We ran GFN1-xTB (tight binding) on AlGaPAs (space group I212121) and found that its volume of the conventional unit cell is 710.8 Å³, its number of formula units Z is 8 and its volume per atom is 22.21 Å³. When tetragonal C33H20 (space group I-4) is calculated with r²SCAN+rVV10, the volume of the conventional unit cell is 1114 Å³ and the number of atoms in the cell is 106. When CaMgGe (space group Pnma) is calculated with HSE06, the volume of the conventional unit cell (12 atoms) is 279.7 Å³. We ran LDA on monoclinic TlKTeSe4 (space group Cm) and found that its volume of the conventional unit cell is 385.2 Å³ and its number of atoms in the cell is 14. We ran r²SCAN on orthorhombic MnLi2OS (space group I212121) and found that its volume of the conventional unit cell (20 atoms) is 265.4 Å³. We ran PET-MAD-S 1.6 (machine-learned potential) on alpha-Al2S3 and found that its volume of the conventional unit cell is 639.9 Å³ and its number of atoms in the cell is 30. When monoclinic Co3Fe5B8 (space group Cm) is calculated with PBEsol, the volume of the conventional unit cell (Z = 2) is 244.9 Å³ and the volume per atom is 7.653 Å³. When LaBiAl2O6 (space group I-42m) is calculated with SevenNet-l3i5 (machine-learned potential), the volume of the conventional unit cell (Z = 2) is 221.2 Å³ and the volume per atom is 11.06 Å³. We ran r²SCAN+rVV10 on trigonal Mo4S2Se5Te (space group P3m1) and found that its volume of the conventional unit cell is 245.8 Å³ and its number of atoms in the cell is 12. When monoclinic TiMgSe3 (space group Cm) is calculated with r²SCAN, the volume of the conventional unit cell (Z = 4) is 460.4 Å³. We ran SCAN+rVV10 on rhombohedral InBNP (space group R3m) and found that its volume of the conventional unit cell (hexagonal axes, 12 atoms) is 165.1 Å³ and its volume per atom is 13.76 Å³. When eta-Hf3N2 (space group R-3m) is calculated with MS-PBEl, the volume of the conventional unit cell (hexagonal axes, Z = 3) is 206.3 Å³ and the volume per atom is 13.76 Å³. We ran CHGNet 0.3.0 (machine-learned potential) on NiAs-type MoN (space group P63/mmc) and found that its volume of the conventional unit cell (Z = 2) is 40.78 Å³. When YSc2InN4 (space group R-3m) is calculated with r²SCAN, the volume of the conventional unit cell (hexagonal axes) is 301.3 Å³ and the number of formula units Z is 3. We ran PBEsol on Pt2Ga2Sn (space group P-3m1) and found that its volume of the conventional unit cell is 92.25 Å³ and its number of formula units Z is 1. We ran r²SCAN+U+rVV10 on monoclinic WFeBr3Cl3 (space group Cc) and found that its volume of the conventional unit cell is 852.8 Å³ and its number of formula units Z is 4. We ran PET-OMAD-S+D3(BJ) (machine-learned potential) on tetragonal Al5P3As2 (space group I-4m2) and found that its volume of the conventional unit cell is 416.8 Å³, its number of atoms in the cell is 20 and its volume per atom is 20.84 Å³. When tetragonal CuGd2O4 (space group I4/mmm) is calculated with r²SCAN, the volume of the conventional unit cell (Z = 2) is 178.6 Å³ and the volume per atom is 12.76 Å³. When rhombohedral CSi7 (space group R3m) is calculated with PET-OMat-S (machine-learned potential), the volume of the conventional unit cell (hexagonal axes) is 427.6 Å³ and the number of formula units Z is 3. When triclinic MgCd4SeTe4 (space group P1) is calculated with PET-OMat-S+D3(BJ) (machine-learned potential), the volume of the conventional unit cell is 329.6 Å³ and the number of formula units Z is 1. When orthorhombic Al2Cu12MgLi (space group Imm2) is calculated with r²SCAN, the volume of the conventional unit cell is 389.1 Å³ and the number of atoms in the cell is 32. When monoclinic CdPbSrO2Br2 (space group Cm) is calculated with r²SCAN+rVV10, the volume of the conventional unit cell is 317.2 Å³ and the number of formula units Z is 2. We ran r²SCAN on trigonal GaInAs2 (space group P3m1) and found that its volume of the conventional unit cell is 102.5 Å³ and its number of formula units Z is 1. When tetragonal MgSc2CSb (space group P4/mmm) is calculated with r²SCAN, the volume of the conventional unit cell is 90.10 Å³ and the number of formula units Z is 1.